Simulation summary

* Zr5Se2S2 (C2/m): AM05 (remark: doubtful: it includes the strain energy of another functional's geometry) enthalpy of mixing ΔH_mix from the I4/m end members Zr5Se4 and Zr5S4 -4.315 meV/atom